Calculated properties

1. Pt$_2$MgSc$_2$Y (space group P-3m1): r2SCAN meta-GGA (remark: metallic, and in good metals electrons carry most of the heat) Pugh's ratio B/G 2.78, compressional wave velocity 4.01 km s⁻¹, transverse acoustic velocity 1.98 km s⁻¹, Debye sound velocity v$_D$ 2.22 km s⁻¹, Debye temperature (Θ$_D$) 242 K, lower limit of lattice thermal conductivity 0.59 W/(m·K)
2. Sn$_6$Te$_3$Se$_2$S (space group C2/m): r2SCAN+rVV10 −ε′/ε″ (633 nm) 0.08, solar absorptance at zero transmittance 36 %, visible light transmittance of a 10 nm film 10 %, spectral width of the indefinite-permittivity range 0.00 eV, mean ε2 over 800–2500 nm (interband only, no Drude term) 29
3. TiCoCsSe$_3$ (space group P2$_1$/m): r2SCAN+rVV10 per-atom electron population of the occupied Cs(5p) states 6.0, barycentre of the filled part of the Cs 5p band referenced to the valence band edge E$_v$ -9.32 eV, per-atom electron population of the occupied Co(3d) states 7.7, barycentre of the filled part of the Co 3d band referenced to the valence band edge E$_v$ -2.39 eV, per-atom electron population of the occupied Ti(3d) states 2.7, barycentre of the filled part of the Ti 3d band referenced to the valence band edge E$_v$ -2.69 eV
4. MnPd (001) [P4/mmm]/Sb$_2$Se$_3$ (101) [Pnma] Schottky contact, lattice match 2: r2SCAN+rVV10 with HSE06 band edges (remark: this method failed a lab check: a barrier's change between two metals on one substrate) E$_c$ − E$_F$ at the interface 0.511 eV, E$_F$ − E$_v$ at the interface 0.830 eV
5. La5Ir2Ge5 (space group C2/m): r2SCAN meta-GGA CIELAB lightness 72, a* coordinate in CIELAB color space 2, b* value -2, chroma C* 3
6. Bi$_4$Pt$_2$Rb$_3$Cs (space group Amm2): GGA-PBEsol calculated electronic band gap 0.19 eV
7. IrOsTi$_3$ (space group P4/mmm): r2SCAN+DMFT at 600 K with a fixed double counting, paramagnetic band gap of the paramagnetic state from DMFT 0.0 eV
8. NbNaN$_2$(0001) (space group R-3m), terminated by a half-occupied layer of Na, with N beneath, from the bulk band edges: HSE06 hybrid DFT (remark: The ionisation energy lies outside the usual range, so it may be wrong) surface electron affinity (EA) -0.49 eV
9. ZnMgS$_2$ (space group Pmc2$_1$), S self-interstitial, in the growth that favours it most: r2SCAN with HSE06 band edges E$_f$(q = +2, E$_F$ = E$_{VBM}$) 0.53 eV, E$_f$(q = +1, E$_F$ = E$_{VBM}$) 0.67 eV, E$_f$(q = 0, E$_F$ = E$_{VBM}$) 1.24 eV, E$_f$(q = -1, E$_F$ = E$_{VBM}$) 4.46 eV, E$_f$(q = -2, E$_F$ = E$_{VBM}$) 7.30 eV
10. C$_{15}$H$_{15}$N$_3$O$_3$S (space group P-1): r2SCAN+rVV10 principal component of the electric field gradient at the sulfur site -2.63 ×10²¹ V/m², (V$_{xx}$ − V$_{yy}$)/V$_{zz}$ at the S site 0.29, magnitude of e²qQ/h at the S site 4.41 MHz, S NQR frequency ν$_{NQR}$ (highest line) 2.23 MHz
11. amorphous Ta51Mg29Si12Hf8 oxide: r2SCAN+rVV10 (remark: a learned potential made the glass) material density 6.367 g/cm^3, modulus of elasticity in tension 99.754 GPa, average cation coordination number 5.362, average bond length 1.969 Å, formation energy -3.068 eV per atom
12. La$_2$O$_2$Se (space group P-3m1), La self-interstitial, in the growth that favours it most: r2SCAN with HSE06 band edges (remark: further charges may be stable) defect formation energy with E$_F$ halfway between the VBM and CBM 2.66 eV
13. Na$_3$CoAsO$_7$B (space group P2$_1$/m): r2SCAN+U magnitude of e²qQ/h at the B site 2.50 MHz, B NQR frequency ν$_{NQR}$ (highest line) 1.28 MHz, principal component of the electric field gradient at the arsenic site -1.47 ×10²¹ V/m², (V$_{xx}$ − V$_{yy}$)/V$_{zz}$ at the As site 0.45, magnitude of e²qQ/h at the As site 11.0 MHz, As NQR frequency ν$_{NQR}$ (highest line) 5.70 MHz
14. Zn$_3$GeO$_5$ (space group Cc): r2SCAN meta-GGA atomic volume 12.9 Å3/atom
15. TiNbGe (space group I4/mmm): PBEsol+DMFT largest long-lived d-shell local moment in the paramagnetic state 0.224 Bohr magnetons, largest instantaneous d-shell magnetic moment 1.740 Bohr magnetons, mass enhancement factor 1.244
16. AgNiLa (space group Cmcm): r2SCAN meta-GGA (1/ρ)(dρ/dT) at 300 K 0.35 % per K, electrical resistivity at 77 K 8.0 micro-ohm cm, ρ$_{wire}$ (8 nm, 300 K, best of three axes) 45 micro-ohm cm, electronic mean free path λ at T = 300 K weighted by contribution to the current 4.4 nm, Drude lifetime τ$_D$ at T = 300 K 8.0 fs, electronic part of the thermal conductivity at 300 K derived from the electrical resistivity via the W–F law 19 W/(m·K)